Computed values

crystal & space group & method & result \\
\hline
anti-PbCl2-type caesium sulfide & - & HSE06 & theoretical least direct gap 3.30 eV \\
EuPd2Cd2 & I4/mmm & r2SCAN & bulk modulus 74 GPa \\